Calculations on Mn10Si3Sb3 [P-62m, #189] with r²SCAN yield a V/N of 15.0 Å³ per atom.
With EAM (force field), we obtain for TiTaMo2 [F-43m] a lowest optical-branch frequency at the BZ center (negative for an imaginary mode) of 172.6 1/cm.
Calculations on Fd-3m YRh2(110) on F-43m TiCoSb(110) with r2SCAN+rVV10 yield a smallest cross-interface atomic separation of 2.35 Å and an interface dipole Δ of 0.03 eV.
With r2SCAN+rVV10, against HSE06's band edges, we obtain for a tellurium monovacancy (V_Te) in InRbTe2 [I4/mcm, #140] a donor depth below Ec of 1.22 eV, an acceptor ionisation energy (EA − EV) of 1.69 eV and an ionization energy of the deepest defect level, measured from the nearer band edge of 0.62 eV.
Calculations on a fluorine monovacancy next to an yttrium-on-calcium substitution (V_F–Y_Ca) in cubic calcium fluoride with HSE06 yield a (2+/+) charge transition level above the VBM of 6.99 eV, a (2+/+) charge transition level below the CBM of 2.46 eV, a (+/0) charge transition level above the VBM of 7.67 eV, a (+/0) charge transition level below the CBM of 1.79 eV, a (0/−) charge transition level above the VBM of 9.14 eV and a (0/−) charge transition level below the CBM of 0.31 eV.
With HSE06, we obtain for In7RhGeO8 [F-43m] a high-frequency dielectric constant ε∞ of 6.14, an index of refraction of 2.48, a birefringence of 0.000, a sub-bandgap reflectance of 0.180 and an electronic polarizability of 39.3 Å³ per formula unit.
Calculations on C8H17ClF2N3O2P [P-1, #2] with r2SCAN+rVV10 yield a V/N of 9.3 Å³ per atom.
With HSE12, we obtain for a (100)-oriented SnPtS surface [Pca2_1, #29] (12.2 Å film) (remark: doubtful: it includes the strain energy of another functional's geometry) a γ_surf of 1.13 J m⁻².